DFT results

stack of two NiI2 monolayers by r²SCAN+rVV10 (remark: this method failed a lab check: normal stiffness) -> interlayer normal stiffness 40.1 GPa/nm